Simulation summary

Ga7As5Se2I2 (space group Imm2) / r2SCAN+rVV10 / total magnetic moment per formula unit: 0.00 μB
Ni3Pt3Co (space group Imm2) / r2SCAN meta-GGA (remark: another spin order may be lower) / M_tot per f.u.: 5.51 Bohr magnetons
B4CO4 (space group Cc) / r2SCAN meta-GGA / total spin moment: 0.00 μB/formula unit
W4TiZr (space group F-43m) / r2SCAN meta-GGA / net moment: 0.00 μB/formula unit